Within DFT-r2SCAN, TaW₂Mo₅ (space group I4/mmm, tetragonal) is found to have a colour CIELAB (L*) of 80, a colour CIELAB (a*) of 2, a colour CIELAB (b*) of -2 and a colour CIELAB (C*) of 3.
monoclinic iron(III) arsenate was studied in r²SCAN+U and HSE06, where its electronic permittivity equals 3.71, its ionic permittivity equals 5.92, its refractive index equals 1.93, its birefringence equals 0.041, its reflectance below the gap equals 0.100 and its electronic polarisability equals 8.53 Å³ per formula unit.
Sc2Pd4Al3 (space group Cmce) was studied in DFT-r2SCAN, where its absorption of a small sphere in water (400 to 700 nm) equals 21 μm²/μm³ and its absorption of a small sphere in water (700 to 1350 nm) equals 5.4 μm²/μm³.
Neutral Rh on the Y site (Rh_Y) in Y₂Rh₃Si (space group P6₃/mmc, hexagonal) (36-atom supercell, elemental reference states) was studied in PET-OMat-S (machine-learned potential), where its formation energy equals 1.15 eV.
CaIrPtGa₂ (space group P4/nmm, tetragonal) was studied in DFT-r2SCAN, where its mean Bader charge (Ca) equals 1.46 e, its mean Bader charge (Ir) equals -1.04 e, its mean Bader charge (Pt) equals -1.47 e and its mean Bader charge (Ga) equals 0.52 e.
Within r²SCAN+rVV10, vanadium(IV) telluride (space group C2/m, monoclinic) is found to have a resistivity times mean free path along worst axis of 52.4 ×10⁻¹⁶ Ω m² and a spin polarisation of current of -34 %.
Within DFT-PBEsol, WIr₂Cu (space group I4/mmm, tetragonal) is found to have a lowest optical phonon at the zone centre (negative if imaginary) of 133.5 cm⁻¹, a resistivity from phonons at 300 K (in the basal plane) of 12.76 μΩ cm, a resistivity from phonons at 300 K (along c) of 7.291 μΩ cm, an electron-phonon coupling constant λ of 0.278 and an electrons' mean free path at 300 K of 10.29 nm.
Tl₄Ta₂Se₁₁ (space group P-1, triclinic) was studied in r²SCAN+rVV10, where its nearest neighbours (Se–Se) equals 2.37 Å, its nearest neighbours (Ta–Se) equals 2.43 Å and its nearest neighbours (Tl–Se) equals 3.04 Å.
Within HSEsol, InGeO₃ (space group P-31m, trigonal) is found to have a net magnetic moment of 0.00 μB per atom.
A Ge dopant on a C site (Ge_C) (next to 3 Mo and 1 W) in W₂MoSiC₄ (space group P3m1, trigonal) (substitution level 1/16) was studied in AM05, where its density of states within about 0.4 eV of the Fermi level equals 0.467 states/eV per atom.
A Sn dopant on an As site (Sn_As) in BaZrAs₂O₈ (space group C2/m, monoclinic) (substitution level 1/8) was studied in r²SCAN+rVV10 (remark: doubtful: it includes the strain energy of another functional's geometry), where its substitution energy equals 2.58 eV.
Mg₃PdPt₂In₃ (space group P-62m, hexagonal) was studied in DFT-r2SCAN, where its absorption of a small sphere in water (400 to 700 nm) equals 23 μm²/μm³ and its absorption of a small sphere in water (700 to 1350 nm) equals 3.0 μm²/μm³.
Within DFT-r2SCAN, PdSn₄/6H-SiC (0001) is found to have an interface energy of 1.45 J/m².
Within DFT-HSE06, Si on the C site paired with a Sc dopant on a Si site (Si_C–Sc_Si) in 4H-carborundum (remark: Sc_Si–Si_C(+4) may not be converged) is found to have a transition level above valence band (+4/+3) of 0.21 eV and a transition level below conduction band (+4/+3) of 2.93 eV.
CaLuCuZn₃As₄ (space group P3m1, trigonal) (temperature: 900, bands: hse06, carriers: electrons, doping: 19) was studied in phonons at Γ and the response to a field (r²SCAN), where its static permittivity, as AMSET was given it equals 22.6 and its polar phonon's effective energy equals 26 meV.
Zr2CuSb (space group P21/m) was studied in DFT-r2SCAN, where its unscreened plasma energy of free electrons equals 3.40 eV, its least unscreened plasma energy over polarisations equals 2.44 eV, its lowest plasmon equals 16.07 eV, its sunlight absorbed by an opaque piece equals 52 %, its daylight through a 10 nm film equals 29 % and its width of hyperbolic range equals 0.00 eV.